First-principles data

FeAg3 [Pm-3m] by EAM (force field) (remark: not the ground state) -> unit cell volume (4 atoms) 63.99 Å³
Ca3Au2Al4 [C2/m] by DFT-r2SCAN -> unit cell volume (Z = 2) 413.8 Å³
SrAlGeF [#156] by DFT-r2SCAN -> unit cell volume 82.80 Å³, number of formula units Z 1
intermetallic Zr$_{2}$RuZn [#123] by DFT-HSE06 -> unit cell volume (4 atoms) 71.31 Å³
scandium tin nitride Sc$_{6}$Sn$_{2}$N [#225] by DFT-PBEsol -> unit cell volume 700.6 Å³, number of atoms in the cell 36
magnesium chloride MgCl$_{2}$ [#225] by PBE+D3(BJ) -> unit cell volume 248.2 Å³, number of atoms in the cell 12
cesium copper zirconium selenide CsCuZrSe$_{3}$ [#63] by DFT-PBE -> unit cell volume 660.5 Å³, number of formula units Z 4
BiSbS4 [P-1] by r2SCAN+D3(BJ) -> unit cell volume 286.7 Å³, number of formula units Z 2
CsGaGeO$_{4}$ [#173] by r2SCAN+rVV10 -> unit cell volume 240.9 Å³, number of formula units Z 2
MoGaB [Cmmm] by DFT-r2SCAN -> unit cell volume 157.9 Å³, number of atoms in the cell 12, volume per atom 13.16 Å³
Ti2W5 [Fmmm] by EAM (force field) -> unit cell volume 457.8 Å³, number of formula units Z 4
Zr2TiN4 [Pnma] by DFT-HSE06 -> unit cell volume (28 atoms) 313.9 Å³, volume per atom 11.21 Å³
intermetallic Fe$_{5}$Ni$_{3}$ [#65] by MACE-MPA-0 (machine-learned potential) -> unit cell volume (Z = 2) 184.4 Å³
NaCaC9 [P-3m1] by r2SCAN+rVV10 -> unit cell volume 266.9 Å³, number of atoms in the cell 22
Cu$_{2}$GeSe$_{3}$ [#36] by SevenNet-l3i5 (machine-learned potential) -> unit cell volume 533.5 Å³, number of formula units Z 4
intermetallic HfTa$_{2}$Fe$_{3}$ [#123] by DFT (LDA) -> unit cell volume (Z = 1) 82.67 Å³, volume per atom 13.78 Å³
ZB InP by DFT-PBEsol -> unit cell volume 203.2 Å³, number of formula units Z 4
intermetallic Zr$_{5}$Ga$_{3}$ [#193] by DFT-r2SCAN -> unit cell volume 327.0 Å³, number of atoms in the cell 16
praseodymium ruthenium silicide PrRuSi [#129] by SevenNet-0 (machine-learned potential) -> unit cell volume (Z = 2) 126.6 Å³
TiNbCN [I-4m2] by DFT-PBEsol -> unit cell volume (Z = 4) 163.6 Å³
intermetallic Hg$_{2}$AuCu [#123] by MACE-MPA-0 (machine-learned potential) -> unit cell volume (4 atoms) 75.13 Å³
barium indium chloride BaInCl$_{3}$ [#11] by r2SCAN+rVV10 -> unit cell volume 315.6 Å³, number of formula units Z 2
cesium sodium gallium antimonide CsNa$_{3}$Ga$_{4}$Sb$_{16}$ [#6] by r2SCAN+rVV10 -> unit cell volume 758.4 Å³, number of atoms in the cell 24, volume per atom 31.60 Å³
SnHf2SiO8 [P-1] by DFT-PBEsol -> unit cell volume (12 atoms) 134.3 Å³, volume per atom 11.19 Å³
intermetallic Co$_{7}$Ni [#187] by DFT-r2SCAN -> unit cell volume 85.04 Å³, number of formula units Z 1
intermetallic NiCu$_{3}$ [#166] by PET-OMat-S (machine-learned potential) -> unit cell volume (hexagonal axes, Z = 6) 275.2 Å³, volume per atom 11.46 Å³
KB$_{2}$BiO$_{6}$ [#148] by SevenNet-l3i5 (machine-learned potential) -> unit cell volume (hexagonal axes) 426.0 Å³, number of atoms in the cell 30, volume per atom 14.20 Å³
calcium vanadium nitride Ca$_{3}$VN$_{3}$ [#63] by DFT-r2SCAN -> unit cell volume (Z = 4) 442.4 Å³, volume per atom 15.80 Å³
RbAsSe2 [P21/c] by DFT-r2SCAN -> unit cell volume 1043 Å³, number of formula units Z 8
intermetallic V$_{5}$In [#65] by DFT-r2SCAN -> unit cell volume (Z = 2) 173.8 Å³
AgCd2AlSe4 [Amm2] by PET-MAD-S 1.6 (machine-learned potential) -> unit cell volume 432.7 Å³, number of atoms in the cell 16
intermetallic Ti$_{2}$CuHg [#99] by DFT-r2SCAN -> unit cell volume 263.4 Å³, number of formula units Z 4